At the r2SCAN level, MnNi₂Pd₉ (P4/mmm) shows a Drude plasma energy ħΩ_p of 5.56 eV, a root-mean-square Fermi velocity of 3.98 ×10⁵ m/s, an electrical resistivity times electron MFP of 8.93 ×10⁻¹⁶ Ω m², a min. plasma freq. of 5.39 eV, a largest intraband plasma frequency of 5.64 eV and a ρλ product along the best axis of 8.33 ×10⁻¹⁶ Ω m². According to r2SCAN, Y₈Te (P-62m) has a Drude plasma energy ħΩ_p of 2.15 eV, a root-mean-square Fermi velocity of 2.62 ×10⁵ m/s, an electrical resistivity times electron MFP of 28.9 ×10⁻¹⁶ Ω m², a min. plasma freq. of 1.29 eV, a largest intraband plasma frequency of 3.25 eV and a ρλ product along the best axis of 13.0 ×10⁻¹⁶ Ω m².